{"formula": "monoclinic C4H14N2O6S2Zn", "sg": "#15", "xc": "r²SCAN+rVV10 shifted to the HSE06 gap", "refractive index at 589 nm (at 39° from a)": 1.57, "refractive index at 589 nm (along b)": 1.62, "refractive index at 589 nm (at 22° from c)": 1.62}